DFT results

Ra3H [P6322], (10-10)-oriented surface
functional: r2SCAN
r2SCAN molecular adsorption energy of N2: -2.09 eV

ScTiCo2Si2 [Pmn21], (011) surface
functional: r2SCAN
r2SCAN molecular adsorption energy of N2: -1.27 eV